Compound & Symmetry & System & Theory & Remark & Result \\
\hline
SrVF6 & C2/m & on the lattice of SrMoF6 & DFT-PBEsol & - & average nearest-neighbor distance ⟨d_NN⟩ 1.934 Å; average V-site bond length (6 nearest neighbors) 1.858 Å \\
Ca5Sb2Te2 & Cmce & - & r²SCAN+rVV10 & - & average Ca Bader charge 1.42 e; average Sb Bader charge -2.01 e; average Te Bader charge -1.53 e \\
crystalline Rh3Pt/a-HfO2, interfacial oxygen 7 nm⁻² & - & - & DFT (r2SCAN) & a learned potential made the glass; this method failed its lab check & Φ_m,eff 6.063 eV \\
Lu2CBr2 & R-3m & - & r²SCAN+rVV10 & - & m_e* in the ab plane 0.34 mₑ; conduction-band effective mass along c 11 mₑ \\
NaSrAs & Pnma & - & r²SCAN+rVV10 shifted to the HSE06 gap & - & n(0) 2.74; ion-clamped dielectric constant 7.52; optical constant n at 589 nm 3.43; zero-frequency electronic birefringence Δn(0) 0.072; 589 nm birefringence 0.248; direct absorption edge (α = 1 μm⁻¹) 1.81 eV \\
AgB2AsO6 & C2/c & - & r²SCAN+rVV10 & - & volume 11.7 Å3/atom \\
orthorhombic WTe2(001) on top of cubic GaP(110) & - & - & r²SCAN+rVV10 & this method failed a lab check: work of separation & W_sep 0.26 J/m^2 \\
La3Fe2Ga3 & C2/m & - & DFT (r2SCAN) & - & plasma frequency 2.56 eV; root-mean-square Fermi velocity 3.19 ×10⁵ m/s; product of resistivity and mean free path 26.1 ×10⁻¹⁶ Ω m²; lowest free-carrier plasma energy 2.49 eV; max. plasma freq. 2.62 eV; product of resistivity and electron mean free path along the most favourable axis 25.3 ×10⁻¹⁶ Ω m² \\